Computed values

TiNiGe (Pnma), +2% uniaxial strain along [010]; HSE12s; calculated bandgap: 0.00 eV
CrTi3Te8 (R-3m); HSE06; calculated bandgap: 0.00 eV